DFT results

Y2RhIn8 (P4/mmm); r²SCAN; colour CIELAB (L*) 85; colour CIELAB (a*) -2; colour CIELAB (b*) 2; colour CIELAB (C*) 3
Hf4Pd7Ga6 (Im-3m); r²SCAN; colour CIELAB (L*) 73; colour CIELAB (a*) 0.00; colour CIELAB (b*) -1; colour CIELAB (C*) 1
Ba2AlSi (Amm2); r²SCAN; colour CIELAB (L*) 69; colour CIELAB (a*) 1; colour CIELAB (b*) -4; colour CIELAB (C*) 5
Ca3PdIn3Si2 (P-62m); r²SCAN; colour CIELAB (L*) 81; colour CIELAB (a*) -4; colour CIELAB (b*) 4; colour CIELAB (C*) 5
Ca2Pt5Si3 (Ibam); r²SCAN; colour CIELAB (L*) 78; colour CIELAB (a*) 1; colour CIELAB (b*) 8; colour CIELAB (C*) 8
BaSc2P2 (I4/mmm); r2SCAN+rVV10; colour CIELAB (L*) 60; colour CIELAB (a*) -1; colour CIELAB (b*) -5; colour CIELAB (C*) 5
ordered CaIn0.8Ga0.2 (P4/mmm); r²SCAN; colour CIELAB (L*) 82; colour CIELAB (a*) 9; colour CIELAB (b*) 4; colour CIELAB (C*) 10
CuZnF6 (R-3); r²SCAN; colour CIELAB (L*) 66; colour CIELAB (a*) 0.00; colour CIELAB (b*) 1; colour CIELAB (C*) 1